Calculated properties

tetragonal Ta₄NiIr intermetallic (space group I422) / DFT-r2SCAN / total DOS at the Fermi energy calculated with SOC 0.81 per eV per atom / cohesive energy including spin-orbit coupling 7.23 eV/atom
orthorhombic WFeRuIr intermetallic (space group Pmmm) / DFT-r2SCAN / total DOS at the Fermi energy calculated with SOC 0.63 per eV per atom / cohesive energy including spin-orbit coupling 6.24 eV/atom
CaAuZn11 (space group C2/m) / DFT-r2SCAN / total DOS at the Fermi energy calculated with SOC 0.34 per eV per atom
tetragonal BaZnSn intermetallic (space group P4/nmm) / DFT-r2SCAN / total DOS at the Fermi energy calculated with SOC 0.15 per eV per atom
hexagonal BaCu₂Au₃ intermetallic (space group P6/mmm) / DFT-r2SCAN / total DOS at the Fermi energy calculated with SOC 0.39 per eV per atom
orthorhombic Ni1 Sb1 Te1 (space group Pmn2₁) / DFT-r2SCAN / total DOS at the Fermi energy calculated with SOC 0.58 per eV per atom
Ce3Pt3In2Sn (space group Amm2) / DFT-r2SCAN / total DOS at the Fermi energy calculated with SOC 1.37 per eV per atom
tetragonal Sc₅IrPt₂In₂ intermetallic (space group P4/mbm) / DFT-r2SCAN / total DOS at the Fermi energy calculated with SOC 0.62 per eV per atom
monoclinic Ag₂Au₃Zn₇ intermetallic (space group P2/m) / DFT-r2SCAN / total DOS at the Fermi energy calculated with SOC 0.22 per eV per atom
tetragonal BaCaAu₅Si₂ (barium calcium gold silicide) (space group P4/mmm) / DFT-r2SCAN / total DOS at the Fermi energy calculated with SOC 0.29 per eV per atom
MoRh6Sn (space group P4/mmm) / DFT-r2SCAN / total DOS at the Fermi energy calculated with SOC 0.55 per eV per atom
Pt4Cu3Al2 (space group P-3m1) / DFT-r2SCAN / total DOS at the Fermi energy calculated with SOC 0.21 per eV per atom / cohesive energy including spin-orbit coupling 4.98 eV/atom
orthorhombic La₄AlSnO (lanthanum aluminum tin oxide) (space group Cmcm) / DFT-r2SCAN / total DOS at the Fermi energy calculated with SOC 0.72 per eV per atom
rhombohedral Hf₃TiTe₈ (hafnium titanium telluride) (space group R-3m) / r2SCAN+rVV10 / total DOS at the Fermi energy calculated with SOC 0.29 per eV per atom
cubic ScMgAuGa intermetallic (space group F-43m) / DFT-r2SCAN / total DOS at the Fermi energy calculated with SOC 0.31 per eV per atom
orthorhombic GdYbSe₃ (gadolinium ytterbium selenide) (space group Cmcm) / r2SCAN+rVV10 / total DOS at the Fermi energy calculated with SOC 0.49 per eV per atom
rhombohedral La₃Ni₂Pt₇ intermetallic (space group R-3m) / DFT-r2SCAN / total DOS at the Fermi energy calculated with SOC 0.58 per eV per atom / cohesive energy including spin-orbit coupling 5.64 eV/atom
NbFe4Ir (space group F-43m) / DFT-r2SCAN / total DOS at the Fermi energy calculated with SOC 0.98 per eV per atom / cohesive energy including spin-orbit coupling 5.33 eV/atom
tetragonal SrCaLa₂Pt intermetallic (space group P4/mmm) / DFT-r2SCAN / total DOS at the Fermi energy calculated with SOC 0.97 per eV per atom
orthorhombic Mg₈Pt₂Bi₃ intermetallic (space group Cmmm) / DFT-r2SCAN / total DOS at the Fermi energy calculated with SOC 0.21 per eV per atom
monoclinic Cr₂VTe₄ (chromium vanadium telluride) (space group C2/m) / DFT-r2SCAN / total DOS at the Fermi energy calculated with SOC 0.34 per eV per atom
cubic HfMnRhIr intermetallic (space group F-43m) / DFT-r2SCAN / total DOS at the Fermi energy calculated with SOC 0.25 per eV per atom / cohesive energy including spin-orbit coupling 6.05 eV/atom
tetragonal Mn3 O2 Sb2 Sr2 (space group I4/mmm) / DFT-r2SCAN / total DOS at the Fermi energy calculated with SOC 0.23 per eV per atom
monoclinic Bi1 La4 Sb1 Se2 (space group P2/m) / r2SCAN+rVV10 / total DOS at the Fermi energy calculated with SOC 0.45 per eV per atom